orthorhombic In₂Te₂S (Imm2, orthorhombic); the study of doping limits (r2SCAN+rVV10, against HSE06's band edges); n-type doping limit below the conduction band minimum -0.083 eV
a-(SnO₂)₀.₅₀₃(ZnO)₀.₄₂₈(In₂O₃)₀.₀₇; r2SCAN+rVV10 (remark: a learned potential made the glass); mass density 6.279 g cm⁻³; Young modulus 111.073 GPa; average number of nearest neighbors per cation 5.207; bond length (mean) 2.058 Å; per-atom formation energy -1.689 eV/atom